| Compound | Space group | Theory | Energy of Mn²⁺'s emission from r2SCAN+U [eV] |
|---|---|---|---|
| NaSrMoReO8 | I-4 | r2SCAN+U, scaled to measurement | 2.49 |